[DFT-HSE06] non-crystalline Ge33.33O66.67 (at.%), bismuth-for-germanium substitution, mean over sites (remark: this method missed its lab check; a learned potential made the glass): vertical transition level (-1 → 0) relative to the valence band maximum = 1.48 eV, vertical transition level (-1 → 0), depth below the conduction band minimum = 3.75 eV
[DFT-HSE06] non-crystalline Hf33.33O66.67 (at.%), chromium-for-hafnium substitution, mean over sites (remark: this method missed its lab check; a learned potential made the glass): vertical transition level (+2 → +1) relative to the valence band maximum = 2.86 eV, vertical transition level (+2 → +1), depth below the conduction band minimum = 2.76 eV, vertical transition level (+1 → 0) relative to the valence band maximum = 2.79 eV, vertical transition level (+1 → 0), depth below the conduction band minimum = 2.82 eV, vertical transition level (0 → -1) relative to the valence band maximum = 3.88 eV, vertical transition level (0 → -1), depth below the conduction band minimum = 1.74 eV
[DFT-HSE06] non-crystalline Al50N50 (at.%), titanium interstitial defect, mean over sites (remark: this method missed its lab check in oxides; a learned potential made the glass): vertical transition level (+3 → +2) relative to the valence band maximum = 2.25 eV, vertical transition level (+3 → +2), depth below the conduction band minimum = 1.27 eV, vertical transition level (+2 → +3) relative to the valence band maximum = 0.42 eV, vertical transition level (+2 → +3), depth below the conduction band minimum = 3.10 eV, vertical transition level (+1 → +2) relative to the valence band maximum = 1.25 eV, vertical transition level (+1 → +2), depth below the conduction band minimum = 2.27 eV
[DFT-HSE06] amorphous InGaZnO4, Sb on In's site, mean over sites (remark: this method missed its lab check; a learned potential made the glass): vertical transition level (+1 → +2) relative to the valence band maximum = 0.97 eV, vertical transition level (+1 → +2), depth below the conduction band minimum = 1.72 eV, vertical transition level (0 → +1) relative to the valence band maximum = 0.55 eV, vertical transition level (0 → +1), depth below the conduction band minimum = 2.15 eV